Simulation summary

| compound | space group | system | method | result |
|---|---|---|---|---|
| Rb4AuBr3 | Cmmm | on the lattice of Cs4AuBr3 | DFT (PBEsol) | min. optical phonon freq. at Γ (imag. as negative) 28.57 cm-1 |
| HfTiCoIn | P4mm | - | r2SCAN meta-GGA | net magnetic moment μ 0.5 μB per atom |
| Ac2CuAlO6 | P4/mmm | - | r2SCAN meta-GGA | CBM effective mass 1.80 m₀ |
| MgF2(100) [P4_2/mnm] on an Al2O3(100) [C2/m] substrate | - | - | r2SCAN+rVV10 | work of separation 0.81 J m-2; smallest cross-interface atomic separation 1.86 Å; interface dipole potential 1.03 eV |